DFT results

CdTe(100) (F-43m)/AgScO2(01-12) (R-3m) heterointerface by r²SCAN+rVV10 with HSE06 band edges => valence band offset (CdTe relative to AgScO2) 1.48 eV, conduction band offset (CdTe relative to AgScO2) -0.749 eV
calcium gallium iridium oxide (CaGaIrO6) (P-31c), at 300 kelvin by DFT (r2SCAN) => upper cut-off frequency enclosing 50% of the integrated spectral thermal conductivity κ(ω) for 100 nm grains 64 cm-1, upper cut-off frequency enclosing 90% of the integrated spectral thermal conductivity κ(ω) for 100 nm grains 171 cm-1